According to r2SCAN+rVV10 with HSE06 band edges, C2/c CaAl4O7(100) on R-3c LaAlO3(10-11) has a valence-band edge of CaAl4O7 above that of LaAlO3 of 0.29 eV and a conduction-band edge of CaAl4O7 above that of LaAlO3 of 0.92 eV.

According to HSE06, indium phosphide (110)/InGaAs2(100) [zincblende (110)] (remark: not checked against measurements) has a valence-band edge of InP above that of InGaAs2 of -0.48 eV and a conduction-band edge of InP above that of InGaAs2 of 0.32 eV.

At the r2SCAN+rVV10 level, F-43m InP(100) on I-42d CdSnAs2(100), fit 3 (remark: not checked against measurements) shows a valence-band edge of InP above that of CdSnAs2 of -0.37 eV and a conduction-band edge of InP above that of CdSnAs2 of 0.67 eV.

According to r2SCAN+rVV10 with dielectric-dependent hybrid r2SCAN band edges, cadmium germanium arsenide (110)/cadmium silicon arsenide (110), coincidence cell 3 (remark: this method missed its lab check) has a valence-band edge of CdGeAs2 above that of CdSiAs2 of 0.28 eV and a conduction-band edge of CdGeAs2 above that of CdSiAs2 of -0.80 eV.

According to r2SCAN+rVV10 with HSE06 band edges, I-4 Cu2ZnSnSe4(100) on I-4 Cu2ZnSnS4(100) has a valence-band edge of Cu2ZnSnSe4 above that of Cu2ZnSnS4 of 0.354 eV and a conduction-band edge of Cu2ZnSnSe4 above that of Cu2ZnSnS4 of -0.212 eV.

At the r2SCAN+rVV10 with HSE06 band edges level, lanthanum hafnate (110)/molybdenum trioxide (100) shows a valence-band edge of La2Hf2O7 above that of MoO3 of 1.90 eV and a conduction-band edge of La2Hf2O7 above that of MoO3 of 4.60 eV.

At the r2SCAN+rVV10 with HSE06 band edges level, C2/m In2Ge2O7(110) on P3121 Se(10-10), fit 2 shows a valence-band edge of In2Ge2O7 above that of Se of -2.59 eV and a conduction-band edge of In2Ge2O7 above that of Se of -0.283 eV.

At the r2SCAN+rVV10 with HSE06 band edges level, sodium phosphide (0001)/tin selenide (010) [Cmcm], coincidence cell 2 shows a valence-band edge of Na3P above that of SnSe of -0.231 eV and a conduction-band edge of Na3P above that of SnSe of 0.438 eV.

At the r2SCAN+rVV10 with HSE06 band edges level, KYS2(10-14)/copper indium diselenide (110) shows a valence-band edge of KYS2 above that of CuInSe2 of -1.36 eV and a conduction-band edge of KYS2 above that of CuInSe2 of 1.15 eV.

At the r2SCAN+rVV10 with HSE06 band edges level, Al6Ge5(11-20)/silicon(111) shows a valence-band edge of Al6Ge5 above that of Si of 0.29 eV.

At the r2SCAN+rVV10 with HSE06 band edges level, tellurium dioxide (110)/RbHoO2(10-14) (remark: 4f levels left out) shows a valence-band edge of TeO2 above that of RbHoO2 of -0.443 eV and a conduction-band edge of TeO2 above that of RbHoO2 of -1.38 eV.

At the r2SCAN+rVV10 with HSE06 band edges level, gallium(III) selenide (010)/praseodymium aluminate (10-14) (remark: 4f levels left out) shows a valence-band edge of Ga2Se3 above that of PrAlO3 of 2.88 eV and a conduction-band edge of Ga2Se3 above that of PrAlO3 of -0.51 eV.

According to r2SCAN+rVV10 with HSE06 band edges, Fm-3m CeO2(111) on Fd-3m Si(111) has a valence-band edge of CeO2 above that of Si of -1.81 eV and a conduction-band edge of CeO2 above that of Si of 0.555 eV.

At the r2SCAN+rVV10 with HSE06 band edges level, sodium antimonide (0001)/molybdenum trioxide (100) shows a valence-band edge of Na3Sb above that of MoO3 of 2.95 eV and a conduction-band edge of Na3Sb above that of MoO3 of 0.64 eV.

According to r2SCAN+rVV10 with HSE06 band edges, hexagonal molybdenum disulfide (0001)/vanadium pentoxide (001) has a valence-band edge of MoS2 above that of V2O5 of 2.53 eV and a conduction-band edge of MoS2 above that of V2O5 of 1.15 eV.

According to r2SCAN+rVV10 with HSE06 band edges, orthorhombic strontium zirconate (010)/BaMg2Sb2(0001) has a valence-band edge of SrZrO3 above that of BaMg2Sb2 of -3.70 eV and a conduction-band edge of SrZrO3 above that of BaMg2Sb2 of 0.441 eV.